{"compound": "FrTl5F6", "space_group": "C2/m", "method": "r2SCAN meta-GGA", "computed minimum vertical gap between the valence and conduction bands [eV]": 3.54, "computed Eg (with SOC) [eV]": 3.17, "computed smallest direct gap including spin–orbit coupling (SOC) [eV]": 3.37}
{"compound": "MnZrGeN3", "space_group": "C2", "method": "r2SCAN meta-GGA", "atomic volume [Å^3/atom]": 12.1}
{"compound": "Hf6CuTe2", "space_group": "P-62m", "method": "r2SCAN meta-GGA", "reflectance trough wavelength [nm]": 410, "reflectance at the local minimum of the reflection spectrum [%]": 44}
{"compound": "Ag3VTe4 (silver vanadium telluride)", "space_group": "P-43m", "system": "-1% biaxial strain in the (110) plane", "method": "PET-OMat-S (machine-learned potential)", "remark": "without LO-TO splitting", "top zone-centre optical mode [cm⁻¹]": 256}
{"compound": "ZrTaSn intermetallic", "space_group": "P4/nmm", "method": "r2SCAN meta-GGA", "mean imaginary part of the interband dielectric function from 800 to 2500 nm": 33}
{"compound": "Sr2Pd6As (strontium palladium arsenide)", "space_group": "C2/m", "method": "r2SCAN meta-GGA", "Sr 4d partial density of states at the Fermi level per eV per Sr atom": 0.28, "Pd 4d partial density of states at the Fermi level per eV per Pd atom": 0.36, "As 4s partial density of states at the Fermi level per eV per As atom": 0.081, "As 4p partial density of states at the Fermi level per eV per As atom": 0.83}
{"compound": "SrLa3Au4", "space_group": "P4/mmm", "method": "r2SCAN meta-GGA", "compression modulus [GPa]": 65}
{"compound": "KHSiO3", "space_group": "Cmce", "method": "r2SCAN meta-GGA", "average Bader charge of K [e]": 0.88, "average Bader charge of H [e]": 0.65, "average Bader charge of Si [e]": 3.32, "average Bader charge of O [e]": -1.62}
{"compound": "KTl2UBr6", "space_group": "R3", "method": "HSE06 hybrid DFT", "computed electronic band gap [eV]": 3.04}
{"compound": "RbBePO4", "space_group": "Pna21", "method": "r2SCAN meta-GGA", "remark": "without LO-TO splitting", "top zone-centre optical mode [cm⁻¹]": 1204}
{"compound": "CsIn2Bi2", "space_group": "I4/mmm", "method": "r²SCAN+rVV10", "Drude plasma frequency [eV]": 3.45, "rms electron group velocity at EF [×10⁵ m/s]": 10.2, "figure of merit ρ0λ [×10⁻¹⁶ Ω m²]": 43.1, "smallest intraband plasma frequency [eV]": 0.97, "max. plasma freq. [eV]": 4.17, "ρλ product along the best axis [×10⁻¹⁶ Ω m²]": 29.6}
{"compound": "Ba2Pd5As4 (barium palladium arsenide)", "space_group": "Fmmm", "method": "r2SCAN meta-GGA", "Re εr at 633 nm wavelength": -0.09, "imaginary relative permittivity (2nk) at 633 nm": 13}
{"compound": "TaWS2Te2", "space_group": "P3m1", "method": "rev-vdW-DF2", "atomic volume [Å^3/atom]": 21.9}
{"compound": "rhombohedral ScF3", "space_group": "R-3c", "system": "at 300 K", "method": "r2SCAN meta-GGA", "frequency below which phonons contribute 50% of κL in 100 nm grains [cm⁻¹]": 177, "frequency below which phonons contribute 90% of κL in 100 nm grains [cm⁻¹]": 377}
{"compound": "BaSnRuO6 (barium tin ruthenium oxide)", "space_group": "P-31c", "method": "r2SCAN meta-GGA", "remark": "has imaginary modes", "maximum imaginary frequency in the phonon spectrum (given as negative) [cm⁻¹]": -64, "highest lattice vibrational frequency [cm⁻¹]": 702}
{"compound": "Zn2Al2S5 (zinc aluminum sulfide)", "space_group": "P21", "system": "at 600 K", "method": "r2SCAN meta-GGA", "frequency below which phonons contribute 50% of κL in 100 nm grains [cm⁻¹]": 50, "frequency below which phonons contribute 90% of κL in 100 nm grains [cm⁻¹]": 98}